{"formula": "FeNi2O6Sb", "sg": "R3, No. 146", "xc": "r2SCAN+U", "energetic preference for ferromagnetism over the lowest-lying alternative ordering [meV per magnetic atom]": -41}
{"formula": "Cl4Cr2NiS2", "sg": "P-1, No. 2", "xc": "r2SCAN+rVV10", "remark": "the magnetic order is undecided", "energetic preference for ferromagnetism over the lowest-lying alternative ordering [meV per magnetic atom]": -42}
{"formula": "F6MnTl2", "sg": "P4/nmm, No. 129", "xc": "r2SCAN+U", "energetic preference for ferromagnetism over the lowest-lying alternative ordering [meV per magnetic atom]": -28}
{"formula": "Ca4Mn3O7", "sg": "R3, No. 146", "xc": "r2SCAN+U", "energetic preference for ferromagnetism over the lowest-lying alternative ordering [meV per magnetic atom]": -13}
{"formula": "Cl3LiV", "sg": "R3c, No. 161", "xc": "r2SCAN+U", "energetic preference for ferromagnetism over the lowest-lying alternative ordering [meV per magnetic atom]": 2}
{"formula": "MnCrVSe3", "sg": "Cc", "xc": "r2SCAN", "energetic preference for ferromagnetism over the lowest-lying alternative ordering [meV per magnetic atom]": -104}
{"formula": "LiFeNbO4", "sg": "Cm", "xc": "r2SCAN+U", "energetic preference for ferromagnetism over the lowest-lying alternative ordering [meV per magnetic atom]": -34.6}
{"formula": "NiMn2Cr2O8", "sg": "C2/m", "xc": "r2SCAN", "energetic preference for ferromagnetism over the lowest-lying alternative ordering [meV per magnetic atom]": -44}